According to DFT (LDA), a neutral indium vacancy in famatinite-type InGa3P4 [I-42m, tetragonal] (32-atom cell, from the pure elements) (remark: doubtful: it includes the strain energy of another functional's geometry) has a formation energy E_f of 4.23 eV. According to DFT-r2SCAN, BaAgBr6 [R-3m, rhombohedral] has a bulk modulus B_0 of 21 GPa.